DFT results

According to HSE06 hybrid DFT, monoclinic InMnCl$_6$ (space group C2, No. 5) has a calculated layer band gap of 1.70 eV. At the HSE06 hybrid DFT level, TaS2Br (space group Cmcm) shows a calculated layer band gap of 1.58 eV. At the HSE06 hybrid DFT level, YPSe2S2 (space group P-1) shows a calculated layer band gap of 2.66 eV. According to HSE06 hybrid DFT, monoclinic CaH$_4$P$_2$O$_4$ (space group C2/c, No. 15) has a calculated layer band gap of 6.72 eV. At the r2SCAN+rVV10 level, monoclinic MoTaS$_4$ (space group Pm, No. 6) shows a calculated layer band gap of 0.24 eV, a calculated layer least direct gap of 0.37 eV and a calculated layer band gap with spin-orbit coupling of 0.21 eV.